Crystal	Symmetry	Theory	Result
YPtAs	P63/mmc	DFT (r2SCAN)	compliances at 0 K (S11 + S12) 3.25 1/TPa; compliances at 0 K (S13) -1.52 1/TPa; compliances at 0 K (S33) 8.48 1/TPa
YPt2B	P6222	DFT (r2SCAN)	compliances at 0 K (S11 + S12) 4.28 1/TPa; compliances at 0 K (S13) -2.48 1/TPa; compliances at 0 K (S33) 7.34 1/TPa
chalcopyrite ZnGeP2	-	DFT (r2SCAN)	compliances at 0 K (S11 + S12) 7.19 1/TPa; compliances at 0 K (S13) -3.13 1/TPa; compliances at 0 K (S33) 10.2 1/TPa
Sc3S	Cmcm	DFT (r2SCAN)	compliances at 0 K (S11) 7.31 1/TPa; compliances at 0 K (S22) 10.6 1/TPa; compliances at 0 K (S33) 9.44 1/TPa; compliances at 0 K (S12) -1.99 1/TPa; compliances at 0 K (S13) -2.21 1/TPa; compliances at 0 K (S23) -2.46 1/TPa